Calculated properties

compound  space group  functional  CV,m at 50 K [J/(mol K)]  CV,m at 100 K [J/(mol K)]  CV,m at 200 K [J/(mol K)]  CV,m at 298 K [J/(mol K)]  CV,m at 600 K [J/(mol K)]  CV,m at 1000 K [J/(mol K)]
K6Si2O7  P21/c  DFT (r2SCAN)  80  172  255  296  345  363
Ba3As2O  Pbam  r²SCAN+rVV10  71.4  112.2  136.8  143.4  148.2  148.8